- Cl4Cs2O2Pu (space group #12): PBEsol+SOC magnetization M 0.2 Bohr magnetons per atom
- Al4Co5Cr (space group #123): r²SCAN interband contribution to ε2 at 0.5 eV 45, interband contribution to ε2 at 0.75 eV 36, interband contribution to ε2 at 1 eV 28, interband contribution to ε2 at 1.25 eV 26, interband contribution to ε2 at 1.5 eV 21, interband contribution to ε2 at 2 eV 18
- P4mm PbTiO3(100) on Pa-3 PtP2(100): r2SCAN+rVV10 W_sep 1.26 J m⁻², minimum atom–atom distance between film and substrate 1.63 Å, interface dipole barrier -1.87 eV
- C2LaY (space group #31): r²SCAN ρ 4.98 g/cm^3, energy relative to the most stable decomposition products 55 meV/atom, cohesive energy Ec 6.15 eV per atom, DOS at the Fermi level 0.63 per eV per atom